Calculated properties

Task: estimate the r2SCAN+rVV10 result for triclinic C7H9ClN4O2 (#2).
Answer: bulk-to-shear modulus ratio 2.47, longitudinal acoustic velocity 3.62 km s⁻¹, transverse sound velocity 1.86 km s⁻¹, mean sound velocity vm 2.08 km s⁻¹, Debye temperature 294 K and minimum phonon thermal conductivity 0.92 W/(m·K)